Br [Cmce] / r2SCAN with spin–orbit coupling / SOC-induced valence-band spin splitting: 0.00 meV / valence-band spin-splitting strength α$_v$: 0.00 eV Å / conduction-band spin splitting: 0.00 meV / conduction-band spin-splitting coefficient α: 0.00 eV Å
Na2Sr2MoO6 [C2/m] / r2SCAN with spin–orbit coupling / SOC-induced valence-band spin splitting: 0.00 meV / valence-band spin-splitting strength α$_v$: 0.00 eV Å / conduction-band spin splitting: 0.00 meV / conduction-band spin-splitting coefficient α: 0.00 eV Å
LaAlF6 [R-3m] / r2SCAN with spin–orbit coupling / SOC-induced valence-band spin splitting: 0.00 meV / valence-band spin-splitting strength α$_v$: 0.00 eV Å / conduction-band spin splitting: 0.00 meV / conduction-band spin-splitting coefficient α: 0.00 eV Å
monoclinic CuGaMo$_2$O$_8$ [#15] / r2SCAN with spin–orbit coupling / SOC-induced valence-band spin splitting: 0.00 meV / valence-band spin-splitting strength α$_v$: 0.00 eV Å / conduction-band spin splitting: 0.00 meV / conduction-band spin-splitting coefficient α: 0.00 eV Å
MoNF3 [P-1] / r2SCAN with spin–orbit coupling / SOC-induced valence-band spin splitting: 0.00 meV / valence-band spin-splitting strength α$_v$: 0.00 eV Å / conduction-band spin splitting: 0.00 meV / conduction-band spin-splitting coefficient α: 0.00 eV Å
monoclinic Ca$_2$O$_6$ScV [#14] / r2SCAN with spin–orbit coupling / SOC-induced valence-band spin splitting: 0.00 meV / valence-band spin-splitting strength α$_v$: 0.00 eV Å / conduction-band spin splitting: 0.00 meV / conduction-band spin-splitting coefficient α: 0.00 eV Å
monoclinic C$_{14}$H$_{14}$O$_3$ [#4] / r2SCAN with spin–orbit coupling / SOC-induced valence-band spin splitting: 0.00 meV / conduction-band spin splitting: 0.00 meV
monoclinic FKO$_2$Te [#14] / r2SCAN with spin–orbit coupling / SOC-induced valence-band spin splitting: 0.00 meV / valence-band spin-splitting strength α$_v$: 0.00 eV Å / conduction-band spin splitting: 0.00 meV / conduction-band spin-splitting coefficient α: 0.00 eV Å
tetragonal CdHg$_2$S$_4$Zn [#121] / r2SCAN with spin–orbit coupling / SOC-induced valence-band spin splitting: 3 meV / valence-band spin-splitting strength α$_v$: 0.22 eV Å / conduction-band spin splitting: 0.00 meV / conduction-band spin-splitting coefficient α: 0.07 eV Å
monoclinic S$_3$TiTl$_2$ [#11] / r2SCAN with spin–orbit coupling / SOC-induced valence-band spin splitting: 0.00 meV / valence-band spin-splitting strength α$_v$: 0.00 eV Å / conduction-band spin splitting: 0.00 meV / conduction-band spin-splitting coefficient α: 0.00 eV Å
chalcopyrite AgInS2 [I-42d] / r2SCAN with spin–orbit coupling / SOC-induced valence-band spin splitting: 2 meV / valence-band spin-splitting strength α$_v$: 0.08 eV Å / conduction-band spin splitting: 0.00 meV / conduction-band spin-splitting coefficient α: 0.06 eV Å
triclinic ClSSi [#2] / r2SCAN with spin–orbit coupling / SOC-induced valence-band spin splitting: 0.00 meV / valence-band spin-splitting strength α$_v$: 0.00 eV Å / conduction-band spin splitting: 0.00 meV / conduction-band spin-splitting coefficient α: 0.00 eV Å